DFT results

Mg₃VRhO₆ [#167] / PBE+U (remark: another spin order may be lower) / magnetic moment 2.00 μB/formula unit
CsMnSeBr₆ [#1] / r2SCAN+U+rVV10 / magnetic moment 0.00 μB/formula unit
SrPd₃Ga₂ [#191] / r2SCAN / magnetic moment 0.00 μB/formula unit
BiCuO2 [P2/c] / PBEsol / magnetic moment 0.00 μB/formula unit
MnFeAs₂ [#12] / r2SCAN / magnetic moment 5.70 μB/formula unit
Ca₃CoO₆ [#225] / PBEsol (remark: another spin order may be lower) / magnetic moment 3.0 μB/formula unit
Ti₂Mn₃Fe [#194] / r2SCAN / magnetic moment 0.00 μB/formula unit
Ta₂N₃F [#12] / r2SCAN / magnetic moment 0.00 μB/formula unit